MACE-MPA-0 (machine-learned potential) gives Ca2AgSbS4 in Cmmm a unit cell volume (Z = 2) of 363.3 Å³.

r²SCAN gives PbZn3Se2Te2 in Pm a unit cell volume (Z = 1) of 227.5 Å³ and a volume per atom of 28.43 Å³.

LDA predicts that ZrZn5 in Cmmm has a unit cell volume (Z = 2) of 178.3 Å³.

SevenNet-0 (machine-learned potential) predicts that Ti4VN5 in Immm has a unit cell volume (Z = 2) of 190.3 Å³.

PBE predicts that PtNiGe2 in P21/m has a unit cell volume of 122.8 Å³ and a number of atoms in the cell of 8.

r²SCAN predicts that CrVO4-type InPO4 in Cmcm has a unit cell volume of 293.6 Å³ and a number of atoms in the cell of 24.

PBEsol predicts that PbCu3O4 in Pc has a unit cell volume (Z = 2) of 196.6 Å³.

LDA predicts that 4H-SnS2 in P63mc has a unit cell volume (Z = 2) of 129.7 Å³ and a volume per atom of 21.62 Å³.

r²SCAN gives PaPtSi in P63/mmc a unit cell volume (Z = 2) of 118.6 Å³.

BEEF-vdW gives Y2Ru3Cu in R-3m a unit cell volume (hexagonal axes, 18 atoms) of 319.6 Å³ and a volume per atom of 17.75 Å³.

r²SCAN gives Sr2LaBiAlO4 in P4/nmm a unit cell volume of 322.4 Å³ and a number of atoms in the cell of 18.

r²SCAN predicts that Mn2VAl in P4/mmm has a unit cell volume (4 atoms) of 55.68 Å³.